Simulation summary

According to PBE0, tetragonal LaCrCl$_{2}$F$_{4}$ (space group I4/mmm, no. 139) (AFM, alternating (101) planes) (remark: doubtful: it includes the strain energy of another functional's geometry) has a ΔE vs. ferromagnetic start of -0.76 meV per Cr atom.